According to DFT (r2SCAN), hexagonal Ti2ZrRuN4 (titanium zirconium ruthenium nitride) (space group P-6m2, No. 187) (at 6 GPa) has a volumetric strain of -2.300 %. According to r2SCAN+D3(BJ), 1T-niobium ditelluride (space group P-3m1, No. 164) (at 1 GPa) has a volumetric strain of -2.766 %. According to DFT (r2SCAN), trigonal Al1 B2 P3 (space group P3m1, No. 156) (at 4 GPa) has a volumetric strain of -2.983 %. According to r2SCAN+D3(BJ), trigonal Pt2 S2 Se4 Ti1 (space group P3m1, No. 156) (at 2 GPa) has a volumetric strain of -5.495 %.